First-principles data

DFT (PBEsol) run on TiTaAgAl (Pmmm) (remark: doubtful: it relaxed to a cell whose proportions differ from the given one's by over 8%) finished: bulk modulus B = 147 GPa